First-principles data

orthorhombic Ag3Br in Pmma, orthorhombic / rev-vdW-DF2 / formation energy -0.1 eV per atom
Pd3S8 in R-3 / r2SCAN+rVV10 / formation energy -0.2 eV per atom
tetragonal ZrCdAl2 in P4/mmm, tetragonal / MACE-MPA-0 (machine-learned potential) / formation energy -0.3 eV per atom
Pb2YUS6 in R3 / r2SCAN+rVV10 / formation energy -1.4 eV per atom
cubic Cu4AgSn in F-43m, cubic / DFT-r2SCAN / formation energy 0.1 eV per atom
tetragonal CuZnBeAlTe4 in I-4, tetragonal / r2SCAN+rVV10 / formation energy -0.4 eV per atom
orthorhombic Ti4ZnBi in Cmmm, orthorhombic / DFT-r2SCAN / formation energy -0.1 eV per atom
monoclinic Ca2TaMoO6 in C2/m, monoclinic / r2SCAN+U / formation energy -3.1 eV per atom